Q: What does r2SCAN+U give for MnNi2Ac3O9 [P-3m1, No. 164]?
A: The Ac 5f orbital occupancy per atom is 0.4, the actinium 5f band centre (filled states only, Fermi level at zero) is -3.14 eV, the O 2p orbital occupancy per atom is 4.9 and the oxygen 2p band centre (filled states only, Fermi level at zero) is -3.06 eV.

Q: What does DFT-r2SCAN give for In5Ga2Sn2 [C2/m]?
A: The In 5s orbital occupancy per atom is 1.2, the indium 5s band centre (filled states only, Fermi level at zero) is -4.80 eV, the In 5p orbital occupancy per atom is 1.7, the indium 5p band centre (filled states only, Fermi level at zero) is -3.67 eV, the Ga 4s orbital occupancy per atom is 1.2 and the gallium 4s band centre (filled states only, Fermi level at zero) is -6.16 eV.

Task: estimate the r2SCAN+rVV10 result for Tl2TeSe3 [C2/c].
Answer: Se 4p orbital occupancy per atom 4.4 and selenium 4p band centre (filled states only, Fermi level at zero) -2.63 eV

Task: estimate the DFT-r2SCAN result for Au4LaGe2 [Cmmm, No. 65].
Answer: Ge 4s orbital occupancy per atom 1.4, germanium 4s band centre (filled states only, Fermi level at zero) -9.32 eV, Ge 4p orbital occupancy per atom 3.0 and germanium 4p band centre (filled states only, Fermi level at zero) -4.00 eV

Q: What does DFT-r2SCAN give for Ir5Zr2MgB2 [P4/mbm, No. 127]?
A: The Zr 4d orbital occupancy per atom is 2.9, the zirconium 4d band centre (filled states only, Fermi level at zero) is -3.63 eV, the Ir 5d orbital occupancy per atom is 8.0, the iridium 5d band centre (filled states only, Fermi level at zero) is -3.86 eV, the B 2p orbital occupancy per atom is 2.6 and the boron 2p band centre (filled states only, Fermi level at zero) is -5.60 eV.

Q: What does DFT-r2SCAN give for In5RhTi [P4/mmm, No. 123]?
A: The In 5p orbital occupancy per atom is 2.1 and the indium 5p band centre (filled states only, Fermi level at zero) is -3.81 eV.

Task: estimate the r2SCAN+rVV10 result for Sn4SbTe5 [I4/m].
Answer: Sn 5s orbital occupancy per atom 1.9, tin 5s band centre (filled states only, Fermi level at zero) -6.88 eV, Sn 5p orbital occupancy per atom 2.0, Sb 5s orbital occupancy per atom 1.9, antimony 5s band centre (filled states only, Fermi level at zero) -9.39 eV and Sb 5p orbital occupancy per atom 2.9

Q: What does DFT-r2SCAN give for Sn2In [I4/mmm, No. 139]?
A: The In 5s orbital occupancy per atom is 1.4, the indium 5s band centre (filled states only, Fermi level at zero) is -4.40 eV, the In 5p orbital occupancy per atom is 1.7, the indium 5p band centre (filled states only, Fermi level at zero) is -4.07 eV, the Sn 5s orbital occupancy per atom is 1.7 and the tin 5s band centre (filled states only, Fermi level at zero) is -6.47 eV.